Calculated properties

formula; space group; case; method; remark; result
NaHfTe2; P-3m1; -; r2SCAN+rVV10; -; energy of formation -1.0 eV per atom
PtLaAs; I41md; -; SevenNet-0 (machine-learned potential); -; lowest optical phonon at the zone centre (negative if imaginary) 45.30 cm⁻¹
In6Mg6Sr; Immm; -; r2SCAN; -; bulk modulus 42 GPa
CuRh5S8; F-43m; -; r2SCAN; -; "states at the Fermi level per eV per atom of its element (Cu 3d) 0.20; states at the Fermi level per eV per atom of its element (Rh 4d) 0.54; states at the Fermi level per eV per atom of its element (S 3p) 0.36"
MoW5; P4/mmm; -; PET-MAD-S 1.6 (machine-learned potential); -; volume 16 Å³ per atom
Au5AgLa6; Immm; -; r2SCAN; -; calculated band gap with spin-orbit coupling 0.00 eV
hungchaoite (MgB4O5(OH)4·7H2O); -; -; r2SCAN+rVV10; -; distance to the next valence band 0.00 eV
Fm-3m Pd(111) on P63/mmc Na3P(0001); -; -; r2SCAN+rVV10 with HSE06 band edges; this method failed a lab check: a barrier's change between two metals on one substrate; "electron barrier -0.172 eV; hole barrier 1.33 eV"
InYBa3S6; R-3c; T = 600 K; r2SCAN+rVV10; -; "cubic forces at classical thermal displacements percent of harmonic 25; four phonon percent of heat carrying phonons scattering 8; tunnelling percent of conductivity 25"
Al9Ni2Sr(11-21) surface; P6/mmm; without spin polarization; r2SCAN; -; surface energy 1.1 J/m²
AlAs0.8125P0.1875/In0.3125Al0.3125Ga0.375As0.125P0.875 on GaAs0.8125P0.1875(001); -; -; HSE06+SOC; -; "electron barrier from the first layer into the second 0.207 eV; hole barrier from the first layer into the second -0.054 eV; calculated first layer's gap 1.973 eV; calculated second layer's gap 2.125 eV"
Li2NpPuS4; P2/m; -; r2SCAN; -; "electron mass (along b) 4.0 m_e; electron mass (at 12° from c) 14 m_e"
Sn5Y; Pmmn; -; r2SCAN; -; resistivity times mean free path along worst axis 21.1 ×10⁻¹⁶ Ω m²
UCdTl2S4; P2/m; -; r2SCAN+rVV10; -; "mean Bader charge (Tl) 0.60 e; mean Bader charge (Cd) 1.00 e; mean Bader charge (U) 2.10 e; mean Bader charge (S) -1.07 e"
LaIrGeP; P4/nmm; -; r2SCAN; -; "unscreened plasma energy of free electrons 3.04 eV; least unscreened plasma energy over polarisations 2.92 eV; lowest plasmon 0.70 eV; width of clear window above plasmon 0.00 eV; sunlight absorbed by an opaque piece 60 %; daylight through a 10 nm film 29 %"
InZnSr2O5; Cmc21; -; r2SCAN; -; mean electron mass 3.70 electron masses
C6H4BrNO2Pb; C2/c; -; r2SCAN+rVV10; -; "electrons per atom (filled shells, Pb 6p) 1.1; band centre from the valence band top (filled shells, Pb 6p) -2.53 eV; electrons per atom (filled shells, C 2p) 2.7; band centre from the valence band top (filled shells, C 2p) -5.18 eV; electrons per atom (filled shells, O 2p) 4.7; band centre from the valence band top (filled shells, O 2p) -3.39 eV"
GaIn3Na2Br6; C2/m; -; r2SCAN+rVV10; -; "electron mass (along b) 0.32 m_e; electron mass (along c) 0.34 m_e; electron mass (normal to the bc plane) 0.56 m_e"
KIrF5; C2/c; -; r2SCAN; -; energy of formation -2.1 eV per atom
Li4Fe3Sb(PO4)4; P1; -; r2SCAN+U; -; "electrons per atom (filled shells, Fe 3d) 6.2; band centre from the valence band top (filled shells, Fe 3d) -3.49 eV; electrons per atom (filled shells, Sb 5s) 1.8; band centre from the valence band top (filled shells, Sb 5s) -7.57 eV; electrons per atom (filled shells, Sb 5p) 1.9; band centre from the valence band top (filled shells, Sb 5p) -3.53 eV"
WTaN; P4/nmm; -; HSE06; -; calculated band gap with spin-orbit coupling 0.00 eV
CaMgAl; Imma; -; PBEsol; -; volume 24 Å³ per atom
Sn3Pd2IrLa3(10-10) surface; P-62m; film thickness 6.5 Å; r2SCAN+SOC; doubtful: it includes the strain energy of another functional's geometry; surface energy 1.1 J/m²
1T-TiSeS; -; -; r2SCAN+rVV10; -; "reflectance (450 nm) 27 %; reflectance (550 nm) 39 %; reflectance (633 nm) 52 %; reflectance (650 nm) 53 %"